DFT results

LDA run on alpha-cristobalite GeO2 [P41212] finished: conventional cell volume (12 atoms) = 163.2 Å³, volume per atom = 13.60 Å³
PBEsol run on rhombohedral GeTeTh2 [R-3m, #166] finished: conventional cell volume (hexagonal axes, Z = 3) = 348.4 Å³
HSE06 run on trigonal ordered Mg0.5Cd0.25Zn0.25Se [P3m1, #156] finished: conventional cell volume (8 atoms) = 209.7 Å³
r2SCAN+rVV10 run on RbTlSiSeS2 [C2/m] finished: conventional cell volume (Z = 4) = 688.8 Å³
PBEsol run on triclinic B2BaS6Si [P1, #1] finished: conventional cell volume (10 atoms) = 186.5 Å³
r2SCAN+rVV10 run on monoclinic O5Sn3Ti [C2/m, #12] finished: conventional cell volume = 590.0 Å³, number of atoms in the cell = 36
r²SCAN run on Tb2Ni2Sn [Immm] finished: conventional cell volume (10 atoms) = 198.1 Å³
HSE06 run on trigonal GeSbSi [P-3m1, #164] finished: conventional cell volume = 185.6 Å³, number of formula units Z = 2
vdW-DF-cx run on ZB gallium arsenide finished: conventional cell volume = 188.9 Å³, number of formula units Z = 4, volume per atom = 23.61 Å³
PET-OMat-S (machine-learned potential) run on trigonal ordered In0.25Ga0.75Sb0.75As0.25 [P3m1, #156] finished: conventional cell volume (8 atoms) = 240.9 Å³
PBEsol run on orthorhombic Bi2GeSe2Te2 [Imm2, #44] finished: conventional cell volume = 437.5 Å³, number of atoms in the cell = 14, volume per atom = 31.25 Å³
MACE-MPA-0 (machine-learned potential) run on black orthorhombic cesium lead triiodide finished: conventional cell volume = 973.1 Å³, number of formula units Z = 4
HSE06 run on monoclinic KS8Y5 [C2/m, #12] finished: conventional cell volume (Z = 2) = 754.6 Å³
PBEsol run on tetragonal La2S2Te [I4/mmm, #139] finished: conventional cell volume = 289.6 Å³, number of formula units Z = 2, volume per atom = 28.96 Å³
r2SCAN+rVV10 run on tetragonal CoCuNb2 [I4/mmm, #139] finished: conventional cell volume (Z = 4) = 228.4 Å³, volume per atom = 14.27 Å³
r2SCAN+rVV10 run on hexagonal N2NaNb [P6_3/mmc, #194] finished: conventional cell volume = 94.88 Å³, number of formula units Z = 2
TM run on cubic FeGaHfIr [F-43m, #216] finished: conventional cell volume = 229.9 Å³, number of atoms in the cell = 16
r2SCAN+rVV10 run on tetragonal GeTe4Zn2 [I-42m, #121] finished: conventional cell volume = 423.1 Å³, number of atoms in the cell = 14
HSE06 run on monoclinic AgBiPb [C2/m, #12] finished: conventional cell volume (Z = 4) = 346.0 Å³
PBEsol run on tetragonal CuHfIrSn [I-4m2, #119] finished: conventional cell volume (Z = 2) = 131.5 Å³
PBEsol run on cubic NaSb2 [Fd-3m, #227] finished: conventional cell volume = 706.6 Å³, number of atoms in the cell = 24
r2SCAN+rVV10 run on orthorhombic Ba2Se5UZn [Cmc2_1, #36] finished: conventional cell volume (36 atoms) = 1045 Å³
r²SCAN run on tetragonal Ge4Se3SnTe2 [I4mm, #107] finished: conventional cell volume = 517.9 Å³, number of formula units Z = 2
rigid-ion Morse (force field) run on tetragonal Ba2O6SnZr [P4/mmm, #123] finished: conventional cell volume = 144.1 Å³, number of atoms in the cell = 10, volume per atom = 14.41 Å³